Calculated properties

Within r2SCAN+rVV10, K5Sb3 [Cmcm] is found to have a conventional cell volume (Z = 4) of 1263 Å³.
CsTa3O6(SeO3)2 [P-3m1] was studied in PBE, where its unit cell volume (Z = 1) equals 298.3 Å³ and its volume per atom equals 16.57 Å³.
Within r2SCAN+rVV10, Be3GaAsTe3 [P3m1] is found to have a unit cell volume of 179.8 Å³ and a number of formula units Z of 1.
Within MACE-MPA-0 (machine-learned potential), O3-type NaCrO2 (remark: not the ground state) is found to have a volume of the conventional unit cell (hexagonal axes, Z = 3) of 130.6 Å³ and a volume per atom of 10.88 Å³.
Nb5Pd [Cmmm] was studied in HSE06, where its conventional cell volume (Z = 2) equals 206.7 Å³.
Ge4SeTe3 [C2/m] was studied in LDA, where its conventional cell volume equals 389.4 Å³, its number of atoms in the cell equals 16 and its volume per atom equals 24.34 Å³.
Within PET-OMAD-S (machine-learned potential), TaVS5 [I4mm] is found to have a cell volume of 430.5 Å³ and a number of atoms in the cell of 14.
Within vdW-DF-cx, Ag2PbSnS5 [P3m1] is found to have a unit cell volume (Z = 1) of 187.6 Å³.
Y2SnSe4 [R-3m] was studied in r2SCAN, where its volume of the unit cell (hexagonal axes) equals 611.5 Å³ and its number of formula units Z equals 3.
Within PBEsol, RaSr2Cd6As6 [P-31m] is found to have a unit cell volume (15 atoms) of 391.3 Å³.
Sr2MnZnO2Se2 [Cm] was studied in PET-OMat-S (machine-learned potential), where its unit-cell volume (Z = 2) equals 351.2 Å³.
Within r2SCAN+rVV10, Sn3Se2S4 [C2/m] is found to have a unit cell volume (Z = 2) of 436.0 Å³.
Ge7S5Se2 [R-3m] was studied in r2SCAN, where its volume of the conventional unit cell (hexagonal axes) equals 854.5 Å³ and its number of formula units Z equals 3.
Within HSE06, FeAsSe [P2_1/c] is found to have a unit-cell volume of 184.5 Å³ and a number of formula units Z of 4.
Within PET-OMAD-S (machine-learned potential), Cu2STe [R3m] is found to have a unit cell volume (hexagonal axes) of 241.8 Å³ and a number of atoms in the cell of 12.
Ba5Hf4NbN10 [P4/n] was studied in r2SCAN, where its volume of the unit cell (Z = 2) equals 708.8 Å³ and its volume per atom equals 17.72 Å³.